DFT results

The point defect V_O in BiLaO4 [C2/c, #15] (site 8f at 0.16 0.29 0.66) was studied in r2SCAN with HSE06 band edges (remark: further charges may be stable), where its zero-phonon line (ZPL) for hole capture at q = +1 equals 1.28 eV, its relaxation energy E_rel (hole capture, initial charge +1) equals 0.81 eV, its average vibrational quantum for hole capture by a center of charge +1 equals 37 meV, its lower limit of the Huang-Rhys parameter for hole capture at q = +1 equals 21.9 and its classical hole capture barrier from the configuration coordinate diagram (initial charge +1) equals 0.07 eV.
Si vacancy in clinoenstatite (MgSiO3) [P21/c] (site 4e at 0.46 0.16 0.25) was studied in r2SCAN with HSE06 band edges (remark: further charges may be stable), where its E_ZPL (electron capture, initial charge 0) equals 3.49 eV, its Franck–Condon shift for electron capture at charge 0 equals 3.73 eV, its avg. phonon energy (e⁻ capture at q = 0) equals 63 meV, its lower limit on the Huang–Rhys factor for electron capture by a center of charge 0 equals 59.0 and its classical nonradiative multiphonon (NMP) barrier for electron capture in charge state 0 equals 0.00 eV.
The point defect La_Sr in tristrontium tungstate [P21/c, #14] (site 2a at 0 0 0) was studied in r2SCAN with HSE06 band edges (remark: further charges may be stable), where its zero-phonon line (ZPL) for hole capture at q = 0 equals 3.50 eV, its PL band maximum ħω_max for radiative capture of a VBM hole in charge state 0 equals 2.71 eV and its FWHM at 300 K of the luminescence from hole capture by a centre of charge 0 equals 0.64 eV.
Within r2SCAN+rVV10 with HSE06 band edges, the point defect Se_As in ScAsS3 [Pnma, #62] is found to have an E_ZPL (electron capture, initial charge +1) of 1.00 eV, a Franck–Condon shift for electron capture at charge +1 of 0.76 eV, an avg. phonon energy (e⁻ capture at q = +1) of 20 meV, a lower limit on the Huang–Rhys factor for electron capture by a center of charge +1 of 37.3 and a classical nonradiative multiphonon (NMP) barrier for electron capture in charge state +1 of 0.02 eV.
Interstitial Ag in AgZnPO4 [P21/c] was studied in r2SCAN with HSE06 band edges, where its zero-phonon line (ZPL) for hole capture at q = 0 equals 2.76 eV, its relaxation energy E_rel (hole capture, initial charge 0) equals 0.79 eV, its average vibrational quantum for hole capture by a center of charge 0 equals 44 meV, its classical hole capture barrier from the configuration coordinate diagram (initial charge 0) equals 1.22 eV, its PL band maximum ħω_max for radiative capture of a VBM hole in charge state 0 equals 1.97 eV and its FWHM at 300 K of the luminescence from hole capture by a centre of charge 0 equals 0.53 eV.
Within r2SCAN+rVV10 with HSE06 band edges, the point defect Nb_Ag in NbAg3S4 [P-43m, #215] is found to have an E_ZPL (electron capture, initial charge +1) of 1.65 eV, a Franck–Condon shift for electron capture at charge +1 of 0.06 eV, a peak photon energy emitted if electron capture by the +1 charge state is radiative of 1.59 eV and a free-to-bound emission linewidth at 300 K (electron capture in charge state +1) of 0.13 eV.
Within r2SCAN with HSE06 band edges, interstitial O in Ca2TiO4 [Pnma] is found to have a zero-phonon line (ZPL) for hole capture at q = -2 of 2.94 eV, a relaxation energy E_rel (hole capture, initial charge -2) of 1.25 eV, an average vibrational quantum for hole capture by a center of charge -2 of 43 meV, a lower limit of the Huang-Rhys parameter for hole capture at q = -2 of 29.1, a classical hole capture barrier from the configuration coordinate diagram (initial charge -2) of 0.58 eV and a PL band maximum ħω_max for radiative capture of a VBM hole in charge state -2 of 1.69 eV.
S vacancy in In6S7 [P21/m] (site 2e at 0.24 0.25 0.23) was studied in r2SCAN with HSE06 band edges (remark: further charges may be stable), where its zero-phonon line (ZPL) for hole capture at q = +1 equals 0.58 eV, its relaxation energy E_rel (hole capture, initial charge +1) equals 0.57 eV, its average vibrational quantum for hole capture by a center of charge +1 equals 18 meV, its lower limit of the Huang-Rhys parameter for hole capture at q = +1 equals 31.6 and its classical hole capture barrier from the configuration coordinate diagram (initial charge +1) equals 0.00 eV.
Te on Ge's site in SrGeTeO6 [P312] was studied in r2SCAN with HSE06 band edges (remark: further charges may be stable), where its zero-phonon line (ZPL) for hole capture at q = +1 equals 3.19 eV, its relaxation energy E_rel (hole capture, initial charge +1) equals 1.31 eV, its average vibrational quantum for hole capture by a center of charge +1 equals 71 meV, its lower limit of the Huang-Rhys parameter for hole capture at q = +1 equals 18.5, its classical hole capture barrier from the configuration coordinate diagram (initial charge +1) equals 0.67 eV and its PL band maximum ħω_max for radiative capture of a VBM hole in charge state +1 equals 1.88 eV.
Within r2SCAN+rVV10 with HSE06 band edges, the point defect V_La in potassium lanthanum sulfide [R-3m, #166] (remark: further charges may be stable) is found to have an E_ZPL (electron capture, initial charge -2) of 1.77 eV, a Franck–Condon shift for electron capture at charge -2 of 0.63 eV, an avg. phonon energy (e⁻ capture at q = -2) of 23 meV, a lower limit on the Huang–Rhys factor for electron capture by a center of charge -2 of 27.7, a classical nonradiative multiphonon (NMP) barrier for electron capture in charge state -2 of 0.52 eV and a peak photon energy emitted if electron capture by the -2 charge state is radiative of 1.14 eV.
Within r2SCAN+rVV10 with HSE06 band edges, the point defect Si_i in SiAs4Se8 [F-43m, #216] (remark: further charges may be stable) is found to have an E_ZPL (electron capture, initial charge +4) of 0.55 eV, a Franck–Condon shift for electron capture at charge +4 of 0.52 eV, an avg. phonon energy (e⁻ capture at q = +4) of 9 meV, a lower limit on the Huang–Rhys factor for electron capture by a center of charge +4 of 56.5 and a classical nonradiative multiphonon (NMP) barrier for electron capture in charge state +4 of 0.00 eV.
The point defect F_O in Bi3LuO6 [R-3, #148] (site 18f at 0.02 0.17 0.87) was studied in r2SCAN with HSE06 band edges, where its zero-phonon line (ZPL) for hole capture at q = 0 equals 2.77 eV, its relaxation energy E_rel (hole capture, initial charge 0) equals 1.48 eV, its average vibrational quantum for hole capture by a center of charge 0 equals 30 meV and its lower limit of the Huang-Rhys parameter for hole capture at q = 0 equals 50.2.